Ga2NiV [P4/mmm, no. 123] / r2SCAN meta-GGA / unit cell volume (Z = 1) 52.16 Å³
SnAuPd4 [C2/m, no. 12] / r2SCAN meta-GGA / unit cell volume 193.0 Å³ / number of formula units Z 2
InRh2Y2 [Immm, no. 71] / GGA-PBEsol / unit cell volume (10 atoms) 206.9 Å³
Zr2N [Fd-3m, no. 227] / r2SCAN meta-GGA / unit cell volume 781.0 Å³ / number of atoms in the cell 48
Ru2VZr [Fm-3m, no. 225] / r2SCAN meta-GGA / unit cell volume (Z = 4) 244.6 Å³
Ta4Ga3Al [Pmm2] / MACE-MPA-0 (machine-learned potential) / unit cell volume 130.7 Å³ / number of formula units Z 1
cuprite (Cu2O) / PET-OMat-S (machine-learned potential) / unit cell volume 78.56 Å³ / number of formula units Z 2
NiCu2 [P-3m1] / mBEEF / unit cell volume 32.93 Å³ / number of atoms in the cell 3
Fe2BaSe3 [Amm2, no. 38] / r2SCAN meta-GGA / unit cell volume 608.9 Å³ / number of atoms in the cell 24 / volume per atom 25.37 Å³
LuOCl [P4/nmm, no. 129] / DFT-LDA / unit cell volume (Z = 2) 90.59 Å³
Pb2YSbO6 [C2/m, no. 12] / r²SCANh+SOC / unit cell volume 284.9 Å³ / number of atoms in the cell 20
Y5Ag [P4/mmm] / PET-MAD-S 1.6 (machine-learned potential) / unit cell volume 181.2 Å³ / number of formula units Z 1 / volume per atom 30.19 Å³